{"formula": "Sr₃Cd₈Ge₄", "sg": "#139", "xc": "r2SCAN", "density of states at the Fermi energy [per eV per atom]": 0.22}
{"formula": "Sc₄Cu₃Au₂", "sg": "#12", "xc": "r2SCAN", "density of states at the Fermi energy [per eV per atom]": 0.58}